First-principles data

intermetallic LaYMgZn (space group P4mm) was studied in r²SCAN, where its real part ε$_{1}$ of the complex permittivity for 633 nm light equals -6.6 and its optical dielectric constant (imaginary part, 633 nm) equals 20.
intermetallic Mg$_{2}$RhCu$_{3}$ (space group R$\bar{3}$m) was studied in r²SCAN, where its real part ε$_{1}$ of the complex permittivity for 633 nm light equals -11 and its optical dielectric constant (imaginary part, 633 nm) equals 24.